Task: estimate the r²SCAN result for a (110) film of LaCu2SnSb (about 9 Å thick ({100} on the underlying tetragonal axes), with Zn for the outermost Cu).
Answer: density of states within about 0.2 eV of the Fermi level 0.217 states/eV per atom

Q: What does WC give for V3W5 (space group Im-3m) (+1.5% biaxial strain in the (110) plane)?
A: The density of states within about 0.2 eV of the Fermi level is 0.574 states/eV per atom.

Q: What does HSE give for PtZn₇Cd intermetallic (space group Fmm2)?
A: The density of states within about 0.2 eV of the Fermi level is 0.226 states/eV per atom.

Q: What does AM05 give for Ta₂Pt₃ intermetallic (space group I4/mmm)?
A: The density of states within about 0.2 eV of the Fermi level is 0.553 states/eV per atom.

Task: estimate the HISS result for IrAl5 (space group Pmmm) (+0.8% biaxial strain in the (010) plane).
Answer: density of states within about 0.2 eV of the Fermi level 0.294 states/eV per atom, energy relative to the unstrained cell 1.257 meV/atom and mean in-plane stress, positive in tension 1.568 GPa

Q: What does r²SCAN give for PtInSi (platinum indium silicide) (space group P4/nmm)?
A: The density of states within about 0.2 eV of the Fermi level is 0.294 states/eV per atom.

Q: What does HSE give for MoP (space group P-6m2) (+0.75% shear strain between [11-20] and [1-100])?
A: The density of states within about 0.2 eV of the Fermi level is 0.290 states/eV per atom, the mean Fermi velocity is 7.842 10⁵ m/s, the energy relative to the unstrained cell is 0.327 meV/atom and the shear stress is 0.995 GPa.

Task: estimate the TM result for HfTiCu₃ intermetallic (space group P4/nmm).
Answer: density of states within about 0.2 eV of the Fermi level 0.503 states/eV per atom

Task: estimate the TASK result for ZrNiAs (zirconium nickel arsenide) (space group Cmcm) (biaxial ε_∥ = -0.8%, (001) plane).
Answer: density of states within about 0.2 eV of the Fermi level 0.613 states/eV per atom

Q: What does r²SCAN give for the (110) surface plane of Sr₄Mg₃Zn₂ intermetallic (space group C2/m) (12.8 Å thick)?
A: The density of states within about 0.2 eV of the Fermi level is 0.864 states/eV per atom.

Q: What does HSE give for Ti₂V₂C₃ (titanium vanadium carbide) (space group C2/m)?
A: The density of states within about 0.2 eV of the Fermi level is 0.284 states/eV per atom.

Task: estimate the WC result for MoWGe₄ (molybdenum tungsten germanide) (space group Cmmm).
Answer: density of states within about 0.2 eV of the Fermi level 0.260 states/eV per atom

Task: estimate the vdW-DF result for ZrAg₂In intermetallic (space group P2/m).
Answer: density of states within about 0.2 eV of the Fermi level 0.502 states/eV per atom and mean Fermi velocity 5.072 10⁵ m/s

Q: What does HSE give for a (101̄0) slab of Sc₃NiAl₃Si₂ (scandium nickel aluminum silicide) (~11 Å thick, indexed on the ordered crystal's axes, outermost Sc replaced by Mg)?
A: The density of states within about 0.2 eV of the Fermi level is 0.319 states/eV per atom.

Q: What does r²SCAN give for MnAl2Ge (space group Cmcm)?
A: The density of states within about 0.2 eV of the Fermi level is 0.188 states/eV per atom, the spin polarisation near the Fermi level is 29.27 % and the largest spin moment on one atom is 1.016 μB.

Task: estimate the MS-B86bl result for the (001) surface of Rb2TcBr2I4 (space group C2/m) (12.6 Å film).
Answer: density of states within about 0.2 eV of the Fermi level 1.388 states/eV per atom

Q: What does GGA-PBEsol give for V₃Pd₂ intermetallic (space group I4/mmm)?
A: The density of states within about 0.2 eV of the Fermi level is 0.880 states/eV per atom, the shear modulus (Hill average) is 60.64 GPa, the Young's modulus (Hill average) is 165.3 GPa, the elastic constant C11 is 259.6 GPa, the elastic constant C12 is 173.1 GPa and the elastic constant C13 is 173.4 GPa.

Task: estimate the GGA-PBEsol result for the (100) surface plane of Sc₂Mn₂CSi₂ (space group I4/mmm) (3.8 Å thick).
Answer: density of states within about 0.2 eV of the Fermi level 0.611 states/eV per atom and largest spin moment on one atom 2.427 μB

Task: estimate the GGA-PBEsol result for CaNiZn (space group Imma).
Answer: density of states within about 0.2 eV of the Fermi level 0.631 states/eV per atom, shear modulus (Hill average) 31.04 GPa, Young's modulus (Hill average) 82.12 GPa, Drude plasma energy (mean over directions) 4.546 eV, resistivity times mean free path, ρλ (mean over directions) 11.43 10⁻¹⁶ Ω m² and Poisson's ratio (Hill average) 0.323

Task: estimate the GGA-PBEsol result for MgCu₂SnOSe₃ (space group Cm).
Answer: density of states within about 0.2 eV of the Fermi level 0.086 states/eV per atom, shear modulus (Hill average) 19.80 GPa, Young's modulus (Hill average) 54.24 GPa, Poisson's ratio (Hill average) 0.369, longitudinal speed of sound in a polycrystal 4.216 km/s and transverse speed of sound in a polycrystal 1.919 km/s

Q: What does GGA-PBEsol give for the (110) surface plane of CrIr₂Zn intermetallic (space group P4/mmm) (7.7 Å thick)?
A: The density of states within about 0.2 eV of the Fermi level is 0.755 states/eV per atom.

Task: estimate the GGA-PBEsol result for LaRh3B (space group Pm-3m).
Answer: density of states within about 0.2 eV of the Fermi level 0.725 states/eV per atom, shear modulus (Hill average) 71.92 GPa, Young's modulus (Hill average) 191.2 GPa, elastic constant C11 326.7 GPa, elastic constant C12 116.3 GPa and elastic constant C44 55.51 GPa

Task: estimate the GGA-PBEsol result for Ca₄Ni₄Al intermetallic (space group C2/m) (remark: doubtful).
Answer: density of states within about 0.2 eV of the Fermi level 0.518 states/eV per atom

Q: What does r²SCAN give for Sc2InTe (space group R3m)?
A: The density of states within about 0.2 eV of the Fermi level is 0.743 states/eV per atom, the Drude plasma energy (mean over directions) is 2.655 eV, the Drude plasma energy (in the basal plane) is 2.770 eV, the Drude plasma energy (along c) is 2.407 eV, the resistivity times mean free path, ρλ (mean over directions) is 22.71 10⁻¹⁶ Ω m² and the resistivity times mean free path, ρλ (in the basal plane) is 20.05 10⁻¹⁶ Ω m².

Task: estimate the LDA result for UCuAs2 (space group P4/nmm) (+1.5% biaxial strain in the (001) plane).
Answer: density of states within about 0.2 eV of the Fermi level 1.868 states/eV per atom and spin polarisation near the Fermi level 80.47 %

Q: What does r²SCAN give for CaYAu2Sn2 (space group P-3m1) (on the lattice of CaYCu2Sn2)?
A: The density of states within about 0.2 eV of the Fermi level is 0.477 states/eV per atom.

Q: What does r²SCAN give for NbAg₂ intermetallic (space group P6/mmm)?
A: The density of states within about 0.2 eV of the Fermi level is 0.287 states/eV per atom and the mean Fermi velocity is 5.184 10⁵ m/s.

Q: What does HSE06+D3(BJ) give for Ti₃SeTe₅ (space group P3m1) (shear strain of +4.5% between the [11̄00] and [112̄0] directions)?
A: The density of states within about 0.2 eV of the Fermi level is 0.249 states/eV per atom.

Task: estimate the GGA-PBEsol result for CsVTe2 (space group C2/c).
Answer: density of states within about 0.2 eV of the Fermi level 0.640 states/eV per atom, spin polarisation near the Fermi level -42.21 % and largest spin moment on one atom 0.526 μB

Task: estimate the r2SCAN+SOC result for Ba₂LaAu intermetallic (space group P4/mmm).
Answer: density of states within about 0.2 eV of the Fermi level 1.375 states/eV per atom and mean Fermi velocity 2.929 10⁵ m/s

Task: estimate the r²SCAN result for Fe₂Pt₂Ni₃ intermetallic (space group Cmmm) (uniaxial strain ∥ [100]: +0.5%).
Answer: density of states within about 0.2 eV of the Fermi level 0.725 states/eV per atom, spin polarisation near the Fermi level -61.57 % and largest spin moment on one atom 2.918 μB

Q: What does WC give for Ba₂ZnSbO₆ (space group Fm3̄m) (cell parameters taken from Ba₂MgSbO₆)?
A: The density of states within about 0.2 eV of the Fermi level is 0.959 states/eV per atom.